F-43m GaAs(110) on F-43m CuBr(110) / r2SCAN+rVV10 (remark: not checked against measurements) / hole barrier from the film into the substrate: -0.19 eV / electron barrier from the substrate into the film: -0.13 eV; vs measured: the interface of GaAs with CuBr: valence band offset = 0.85 eV (in size, photoemission), conduction band offset = 0.74 eV (in size, photoemission)
P61 In2Se3(10-10) on R-3m RbDyS2(0001) / r2SCAN+rVV10 with HSE06 band edges (remark: 4f levels left out) / hole barrier from the film into the substrate: -0.0861 eV / electron barrier from the substrate into the film: -1.36 eV